Calculated properties

tetragonal Zn2HgMg2S5 in I-4m2, tetragonal by r²SCAN => magnetic moment 0.00 μB/formula unit
Sr2Ga in Pnma by r²SCAN+rVV10 => total magnetic moment per formula unit 0.00 μB
orthorhombic Y4RbGe5 in Cmcm, orthorhombic by GGA-PBEsol => M_tot 0.00 μB per formula unit
monoclinic AuPd4Rh in C2/m, monoclinic by r²SCAN => total spin moment 2.7 μB per formula unit
orthorhombic HfY2S5 in Pnma, orthorhombic by r²SCAN+rVV10 => total spin moment 0.00 μB/formula unit
triclinic Ge16PF31 in P1, triclinic by r²SCAN+D4 (remark: the magnetic order is undecided) => total magnetic moment 2.00 μB/formula unit
ZrOSe in P4/nmm by r²SCAN => total magnetic moment 0.00 μB per formula unit
orthorhombic WSrK2O5 in Imm2, orthorhombic by GGA-PBEsol => magnetic moment 0.00 μB per formula unit